C4H4N2 (Pna21) | r2SCAN+rVV10 shifted to the HSE06 gap | refractive index n (λ → ∞) 1.71 | high-frequency relative permittivity 2.94 | refractive index at 589 nm 1.74 | long-wavelength birefringence 0.289 | Δn(589 nm) 0.312 | νd 33
Ca2Ni4ZnSb3 (P-4m2) | DFT (r2SCAN) | Fermi-level density of states g(EF) in the presence of SOC 0.50 per eV per atom
CH5NaO6P2 (P21/c) | r2SCAN+rVV10 | energy above the hull (EAH) 30 meV/atom | cohesive energy of the solid 4.50 eV/atom | density ρ 2.19 g/cm³
LaScGa2 (P4/mmm), Vac_La^0, simulation box of 32 atoms | DFT (r2SCAN) | electronic DOS in a window of about ±0.4 eV centered on the Fermi energy 0.595 states/eV per atom
TaTiN2 (Cmc21) | DFT (LDA) | electronic DOS in a window of about ±0.2 eV centered on the Fermi energy 0.579 states/eV per atom
Ba3Te2O9 (P63/mmc), holes | HSE06+SOC | 900 K Seebeck coefficient when doped to 1e+18 carriers per cubic centimeter 810 μV/K | 900 K Seebeck coefficient when doped to 1e+19 carriers per cubic centimeter 612 μV/K | 900 K Seebeck coefficient when doped to 1e+20 carriers per cubic centimeter 414 μV/K | 900 K Seebeck coefficient when doped to 1e+21 carriers per cubic centimeter 221 μV/K
Zr4N4SCl2 (R-3m) | r2SCAN+D4 | V/N 16 Å3/atom
Y3Cu3Sb4 (100) surface (I-43d), half a plane of YCu termination above 2 Sb | DFT (r2SCAN) | average surface energy 1.10 J/m² | occupied surface-state level above the bulk VBM 0.29 eV | isotropic part of the mean tensile surface stress -0.2 N/m
Ta5Fe (P4/mmm) | hybrid DFT (HSE06) | electronic DOS in a window of about ±0.2 eV centered on the Fermi energy 0.735 states/eV per atom | spin polarization near the Fermi level 5.59 % | largest local magnetic moment (spin contribution) 2.382 μ_B
Mg2HgTe3 (Cc) | AMSET without the carriers' screening of phonons (r2SCAN's bands fitted to HSE06's, with spin-orbit coupling) | p-type carrier mobility at 600 K computed with AMSET 10 cm² V⁻¹ s⁻¹ | peak thermoelectric power factor (PF) for holes calculated with AMSET at 600 K 7.9 μW/(cm K²) | S (AMSET, p = 10¹⁹ cm⁻³, T = 600 K) 415 μV/K | maximum p-type thermoelectric figure of merit at 600 K (assumed κL) 0.37 | μh (AMSET, 600 K, second-best axis) 9 cm² V⁻¹ s⁻¹ | polar optical phonon scattering rate of holes in the pure crystal at 600 K 221.4 per ps
Sc2NiIn2Sn4 (Cmmm) | DFT (r2SCAN) (remark: metallic, and in good metals electrons carry most of the heat) | Pugh ratio (K/G) 1.84 | P-wave velocity VP 4.22 km s⁻¹ | shear sound velocity 2.37 km s⁻¹ | average elastic wave velocity vm 2.64 km s⁻¹ | TD 279 K | minimum lattice contribution to the thermal conductivity 0.63 W m⁻¹ K⁻¹
NaNdTiO4 (P4/nmm) | DFT (r2SCAN) | centre of the most intense infrared absorption band 328 1/cm | highest infrared intensity among the vibrational modes 2514 km/mol | sum of IR intensities 7272 km/mol | maximum polar-mode LO frequency ωLO 913 1/cm
Zr9Nb4O3 (P63/mmc) | DFT (r2SCAN) | reflectivity for light of wavelength 450 nm 55 % | reflectivity for light of wavelength 550 nm 56 % | reflectivity for light of wavelength 633 nm 60 % | reflectivity for light of wavelength 650 nm 60 %
Zn3HfRh8 (P3m1) | hybrid DFT (HSE06) | electronic DOS in a window of about ±0.4 eV centered on the Fermi energy 0.419 states/eV per atom
Ca3Be2Si3 (Cmcm) | DFT (PBEsol) | density ρ 2.36 g/cm³ | N(EF) 0.44 per eV per atom
FeCo2Ga2Ge (Cmmm) | revTPSS | calculated energy band gap 0.0 eV
GeSeS (P21/c), at a temperature of 300 K | r2SCAN+rVV10 | 50% quantile of the κL-weighted phonon frequency distribution 35 1/cm | 90% quantile of the κL-weighted phonon frequency distribution 111 1/cm
silver(I) hexafluoroarsenate (20-25) surface (R-3) | DD-RSH-CAM, as a correction to r2SCAN+rVV10 (remark: a learned potential puts a cut that couldn't be used 0.35 J/m² lower) | E_vac − E_VBM (DD-RSH-CAM) 10.67 eV | E_vac − E_CBM (DD-RSH-CAM) 2.32 eV
Th6RuSn2 (P-62m) | DFT (r2SCAN) | per-atom electron population of the occupied Sn(5s) states 1.3 | band center ε_5s − EF of occupied Sn states -7.35 eV | per-atom electron population of the occupied Sn(5p) states 2.7 | band center ε_5p − EF of occupied Sn states -2.11 eV
MgAg2Zn2 (P4/mbm) | DFT (r2SCAN) | silver 4d density of states at the Fermi energy per eV per silver atom 0.026 | zinc 3d density of states at the Fermi energy per eV per zinc atom 0.003
F-43m CdS(110) on P-4m2 AlGaAs2(100) [zincblende (110)] | r2SCAN+rVV10 | interface separation work (W_sep) 1.71 J/m² | min. cross-interface atomic distance 2.30 Å | potential step due to the interface dipole -0.09 eV
Ba5Sb4 (Cmce), O_Sb, 8d: 0.2, 0, 0 | hybrid DFT (HSE06) | charge-state transition level (+/0) referenced to the VBM 0.40 eV | donor ionization energy (+/0) 0.33 eV | acceptor ionization energy (0/-) 0.44 eV | charge-state transition level (0/-) under the CBM 0.29 eV
Zr4GaC2Bi (P-6m2) | DFT (r2SCAN) | reflectivity for light of wavelength 450 nm 40 % | reflectivity for light of wavelength 550 nm 51 % | reflectivity for light of wavelength 633 nm 52 % | reflectivity for light of wavelength 650 nm 54 %
Ba4SeTe3 (Cmmm), -0.8% biaxial strain in the (001) plane | DFT (PBEsol) | min. optical phonon freq. at Γ (imag. as negative) 41.20 1/cm | average electronic part of the relative permittivity 6.155 | zero-frequency electronic refractive index (directional average) 2.481